[GGA-PBEsol] rhombohedral MgCdZn4S6 (#160): unit cell volume (hexagonal axes) = 760.0 Å³, number of formula units Z = 3
[r²SCAN] tetragonal TaV7 (#139): unit cell volume = 222.3 Å³, number of formula units Z = 2
[optB88-vdW] monoclinic HfO2 (P21/c): unit cell volume = 136.5 Å³, number of formula units Z = 4
[GGA-PBEsol] monoclinic Si6GeC2Sn3 (#8): volume of the conventional unit cell = 442.9 Å³, number of formula units Z = 2
[r2SCAN+D4] orthorhombic SmThPo6 (#38): volume of the unit cell = 555.7 Å³, number of formula units Z = 2
[r2SCAN+rVV10] rhombohedral Ho4Sn3S12 (#161): conventional cell volume (hexagonal axes) = 2557 Å³, number of formula units Z = 6, volume per atom = 22.43 Å³
[DFT-LDA] SnCdZn2O4 (P3m1): cell volume V (8 atoms) = 111.4 Å³
[r2SCAN+rVV10] CsAgCeCl6 (P-31c): unit cell volume (Z = 2) = 631.1 Å³, volume per atom = 35.06 Å³
[GGA-PBEsol] PbHg3SeTe3 (Pmm2): conventional cell volume (8 atoms) = 285.7 Å³
[r2SCAN+rVV10] monoclinic Mn3CoSb2Te2 (#10): cell volume = 168.7 Å³, number of formula units Z = 1
[r²SCAN] hexagonal Hf36CuSi17C18 (#187): unit cell volume = 1115 Å³, number of atoms in the cell = 72
[r²SCAN] Na5CuN2 (I4/mmm): volume of the conventional unit cell (Z = 2) = 367.6 Å³, volume per atom = 22.97 Å³
[GGA-PBEsol] rhombohedral In3GaP4 (#160): cell volume (hexagonal axes) = 577.4 Å³, number of formula units Z = 3, volume per atom = 24.06 Å³
[r2SCAN+rVV10] Hf3N2 (R3m): volume of the unit cell (hexagonal axes) = 205.9 Å³, number of formula units Z = 3
[HSE] cubic Nb6MoSn (#200): cell volume V = 142.9 Å³, number of formula units Z = 1, volume per atom = 17.86 Å³
[r²SCAN] orthorhombic Y2MnFe2 (#59): cell volume V = 198.6 Å³, number of formula units Z = 2, volume per atom = 19.86 Å³
[r²SCAN] tetragonal WPtCu (#129): volume of the conventional unit cell (Z = 2) = 85.37 Å³
[revTPSS] tetragonal VNbC2 (#123): volume of the unit cell = 40.57 Å³, number of atoms in the cell = 4
[HSE] Ba2IrZnO6 (Fm-3m) (remark: not the ground state): conventional cell volume = 528.9 Å³, number of atoms in the cell = 40
[GGA-PBEsol] hexagonal WSi2 (#180): volume of the conventional unit cell = 120.3 Å³, number of atoms in the cell = 9
[non-SCC DFTB (tight binding)] monoclinic SiO2 (#9): unit cell volume = 343.2 Å³, number of formula units Z = 8, volume per atom = 14.30 Å³
[PET-OMAD-S+D3(BJ) (machine-learned potential)] orthorhombic LiHS (#26): unit-cell volume = 170.2 Å³, number of formula units Z = 4
[MEAM (force field)] tetragonal Co4NiAl5 (#123): conventional cell volume (Z = 1) = 117.6 Å³
[GGA-PBEsol] rhombohedral Y4Au2InGa (#166): unit cell volume (hexagonal axes) = 558.1 Å³, number of formula units Z = 3